First-principles data

- Zn3Ni4Sb2O12 [C2/c]: r2SCAN+U electron density of states mass 0.31 m_e, effective density of conduction states at 300 K 4.3e+18 per cm³, distance to the next conduction band of its spin 1.28 eV, hole mass 2.7 m_e, hole density of states mass 4.8 m_e, effective density of valence states at 300 K 2.7e+20 per cm³
- monoclinic ordered Sc0.25Al0.75N [Cm, No. 8]: DFT (r2SCAN) electron density of states mass 0.34 m_e, effective density of conduction states at 300 K 4.9e+18 per cm³, distance to the next conduction band 0.61 eV, hole mass 4.0 m_e, hole density of states mass 7.8 m_e, effective density of valence states at 300 K 5.5e+20 per cm³
- C13H13NOS [P21]: r2SCAN+rVV10 electron density of states mass 13 m_e, effective density of conduction states at 300 K 1.2e+21 per cm³, distance to the next conduction band 0.00 eV, hole mass 3.6 m_e, hole density of states mass 3.3 m_e, effective density of valence states at 300 K 1.5e+20 per cm³
- 2H-CrS2 [P63/mmc]: r2SCAN+rVV10 electron density of states mass 11 m_e, effective density of conduction states at 300 K 8.9e+20 per cm³, distance to the next conduction band of its spin 0.00 eV, hole mass 5.6 m_e, hole density of states mass 8.9 m_e, effective density of valence states at 300 K 6.7e+20 per cm³
- tetragonal ordered CaGe0.5Si0.5N2 [I-4, No. 82]: DFT (r2SCAN) electron density of states mass 0.38 m_e, effective density of conduction states at 300 K 5.8e+18 per cm³, distance to the next conduction band 0.37 eV, hole mass 1.9 m_e, hole density of states mass 3.4 m_e, effective density of valence states at 300 K 1.6e+20 per cm³
- monoclinic SnAg3Cl7 [Cm, No. 8]: r2SCAN+rVV10 electron density of states mass 0.51 m_e, effective density of conduction states at 300 K 9e+18 per cm³, distance to the next conduction band 1.84 eV, hole mass 3.4 m_e, hole density of states mass 4.3 m_e, effective density of valence states at 300 K 2.2e+20 per cm³
- orthorhombic MoRbO2F3 [Imma, No. 74]: DFT (r2SCAN) electron density of states mass 6.4 m_e, effective density of conduction states at 300 K 4.1e+20 per cm³, distance to the next conduction band 0.05 eV, hole mass 4.9 m_e, hole density of states mass 10 m_e, effective density of valence states at 300 K 8e+20 per cm³
- trigonal BeCaO2 [P3121, No. 152]: DFT (r2SCAN) electron density of states mass 1.3 m_e, effective density of conduction states at 300 K 3.6e+19 per cm³, distance to the next conduction band 0.14 eV, hole mass 3.2 m_e, hole density of states mass 4.8 m_e, effective density of valence states at 300 K 2.6e+20 per cm³
- tetragonal ordered Rb0.5K0.5ClF [I4mm, No. 107]: DFT (r2SCAN) electron density of states mass 2.5 m_e, effective density of conduction states at 300 K 9.9e+19 per cm³, distance to the next conduction band 2.83 eV, hole mass 3.6 m_e, hole density of states mass 11 m_e, effective density of valence states at 300 K 9.5e+20 per cm³
- trigonal Sc4Y2S9 [P-3c1, No. 165]: DFT (r2SCAN) electron density of states mass 4.6 m_e, effective density of conduction states at 300 K 2.4e+20 per cm³, distance to the next conduction band 0.00 eV, hole mass 0.88 m_e, hole density of states mass 0.86 m_e, effective density of valence states at 300 K 2e+19 per cm³
- hexagonal CsPuO5C [P63/mmc, No. 194]: DFT (r2SCAN) electron density of states mass 13 m_e, effective density of conduction states at 300 K 1.2e+21 per cm³, distance to the next conduction band of its spin 0.00 eV, hole mass 43 m_e, hole density of states mass 27 m_e, effective density of valence states at 300 K 3.6e+21 per cm³
- monoclinic PbTl2GeCl6 [C2/m, No. 12]: r2SCAN+rVV10 electron density of states mass 0.53 m_e, effective density of conduction states at 300 K 9.6e+18 per cm³, distance to the next conduction band 0.04 eV, hole mass 0.28 m_e, hole density of states mass 0.27 m_e, effective density of valence states at 300 K 3.6e+18 per cm³
- triclinic C16H15N3O3S [P-1, No. 2]: r2SCAN+rVV10 electron density of states mass 3.1 m_e, effective density of conduction states at 300 K 1.4e+20 per cm³, distance to the next conduction band 0.17 eV, hole mass 2.5 m_e, hole density of states mass 3.5 m_e, effective density of valence states at 300 K 1.6e+20 per cm³
- monoclinic IrBaCl6 [C2/c, No. 15]: r2SCAN+rVV10 electron density of states mass 15 m_e, effective density of conduction states at 300 K 1.5e+21 per cm³, distance to the next conduction band of its spin 0.00 eV, hole mass 7.4 m_e, hole density of states mass 5.6 m_e, effective density of valence states at 300 K 3.3e+20 per cm³
- Ba3NiNb2O9 [P-3m1]: r2SCAN+U electron density of states mass 1.4 m_e, effective density of conduction states at 300 K 4.2e+19 per cm³, distance to the next conduction band of its spin 0.05 eV, hole mass 1.3 m_e, hole density of states mass 4.4 m_e, effective density of valence states at 300 K 2.3e+20 per cm³
- triclinic TcLiNa3O5 [P-1, No. 2]: DFT (r2SCAN) electron density of states mass 11 m_e, effective density of conduction states at 300 K 9.5e+20 per cm³, distance to the next conduction band of its spin 0.02 eV, hole mass 36 m_e, hole density of states mass 16 m_e, effective density of valence states at 300 K 1.7e+21 per cm³
- trigonal AuLi2Rb3F9 [P-3m1, No. 164]: DFT (r2SCAN) electron density of states mass 6.1 m_e, effective density of conduction states at 300 K 3.8e+20 per cm³, distance to the next conduction band of its spin 0.37 eV, hole density of states mass 19 m_e, effective density of valence states at 300 K 2.2e+21 per cm³, distance to the next valence band of its spin 0.71 eV
- FrNiNbO2F4 [C2]: r2SCAN+U electron density of states mass 4.9 m_e, effective density of conduction states at 300 K 2.7e+20 per cm³, distance to the next conduction band of its spin 0.00 eV, hole mass 9.0 m_e, hole density of states mass 14 m_e, effective density of valence states at 300 K 1.3e+21 per cm³
- C12H17NO3S [P-1]: r2SCAN+rVV10 electron density of states mass 11 m_e, effective density of conduction states at 300 K 9.7e+20 per cm³, distance to the next conduction band 0.01 eV, hole mass 22 m_e, hole density of states mass 15 m_e, effective density of valence states at 300 K 1.4e+21 per cm³
- tetragonal ordered RbHg0.5Cd0.5Cl3 [I4/m, No. 87]: r2SCAN+rVV10 electron density of states mass 0.35 m_e, effective density of conduction states at 300 K 5.2e+18 per cm³, distance to the next conduction band 4.11 eV, hole mass 0.92 m_e, hole density of states mass 2.9 m_e, effective density of valence states at 300 K 1.2e+20 per cm³
- monoclinic cesium hexabromotungstate(V) [C2/c, No. 15]: r2SCAN+U+rVV10 electron density of states mass 5.4 m_e, effective density of conduction states at 300 K 3.2e+20 per cm³, distance to the next conduction band of its spin 0.03 eV, hole mass 4.6 m_e, hole density of states mass 5.2 m_e, effective density of valence states at 300 K 3e+20 per cm³
- tetragonal Al5Ga4Cs3 [I-4m2, No. 119]: DFT (r2SCAN) electron density of states mass 0.40 m_e, effective density of conduction states at 300 K 6.4e+18 per cm³, distance to the next conduction band 1.22 eV, hole mass 0.34 m_e, hole density of states mass 1.3 m_e, effective density of valence states at 300 K 3.9e+19 per cm³
- triclinic dichloroquinacridone [P-1, No. 2]: r2SCAN+rVV10 electron density of states mass 2.7 m_e, effective density of conduction states at 300 K 1.1e+20 per cm³, distance to the next conduction band 0.97 eV, hole mass 7.9 m_e, hole density of states mass 7.8 m_e, effective density of valence states at 300 K 5.4e+20 per cm³
- monoclinic MgSrK2Cl6 [P21/c, No. 14]: r2SCAN+rVV10 electron density of states mass 0.40 m_e, effective density of conduction states at 300 K 6.4e+18 per cm³, distance to the next conduction band 0.56 eV, hole mass 12 m_e, hole density of states mass 20 m_e, effective density of valence states at 300 K 2.2e+21 per cm³
- GeSF2 [Pnna]: r2SCAN+rVV10 electron density of states mass 0.53 m_e, effective density of conduction states at 300 K 9.7e+18 per cm³, distance to the next conduction band 0.41 eV, hole mass 2.1 m_e, hole density of states mass 2.2 m_e, effective density of valence states at 300 K 8.2e+19 per cm³
- monoclinic NH4OCl [P21/c, No. 14]: r2SCAN+rVV10 electron density of states mass 1.2 m_e, effective density of conduction states at 300 K 3.1e+19 per cm³, distance to the next conduction band 0.27 eV, hole mass 2.9 m_e, hole density of states mass 4.5 m_e, effective density of valence states at 300 K 2.4e+20 per cm³
- C16H13N3S [P-1]: r2SCAN+rVV10 electron density of states mass 4.9 m_e, effective density of conduction states at 300 K 2.7e+20 per cm³, distance to the next conduction band 0.06 eV, hole mass 11 m_e, hole density of states mass 9.0 m_e, effective density of valence states at 300 K 6.7e+20 per cm³
- monoclinic Na2(HPO3F)2·5H2O [C2/c, No. 15]: r2SCAN+rVV10 electron density of states mass 0.55 m_e, effective density of conduction states at 300 K 1e+19 per cm³, distance to the next conduction band 1.07 eV, hole mass 16 m_e, hole density of states mass 14 m_e, effective density of valence states at 300 K 1.3e+21 per cm³
- Ca2CrNbO6 [P21/c]: r2SCAN+U electron density of states mass 1.5 m_e, effective density of conduction states at 300 K 4.5e+19 per cm³, distance to the next conduction band of its spin 0.02 eV, hole mass 3.8 m_e, hole density of states mass 5.3 m_e, effective density of valence states at 300 K 3.1e+20 per cm³
- rhombohedral CuK2Cs3Sb2 [R-3m, No. 166]: r2SCAN+rVV10 electron density of states mass 0.49 m_e, effective density of conduction states at 300 K 8.5e+18 per cm³, distance to the next conduction band 0.00 eV, hole mass 1.6 m_e, hole density of states mass 4.5 m_e, effective density of valence states at 300 K 2.4e+20 per cm³
- rhombohedral Sc2PtMgO6 [R-3, No. 148]: DFT (r2SCAN) electron density of states mass 15 m_e, effective density of conduction states at 300 K 1.5e+21 per cm³, distance to the next conduction band 0.00 eV, hole mass 2.0 m_e, hole density of states mass 4.3 m_e, effective density of valence states at 300 K 2.2e+20 per cm³
- monoclinic PuPb2Cl8 [C2/m, No. 12]: r2SCAN+rVV10 electron density of states mass 16 m_e, effective density of conduction states at 300 K 1.6e+21 per cm³, distance to the next conduction band of its spin 0.24 eV, distance to the conduction bottom of the other spin 1.04 eV, hole mass 3.9 m_e, hole density of states mass 5.9 m_e